Computed values

Task: estimate the DFT-r2SCAN result for Hf$_5$Pd (space group P4/mmm, #123).
Answer: lowest zone-center optical phonon frequency (negative if imaginary) 53.27 cm⁻¹

Q: What does r2SCAN+D3(BJ) give for ordered Hf$_{0.5}$Zr$_{0.5}$SSe (space group Cm, #8) (uniaxial strain ε = +1% along [010])?
A: The lowest zone-center optical phonon frequency (negative if imaginary) is 62.49 cm⁻¹.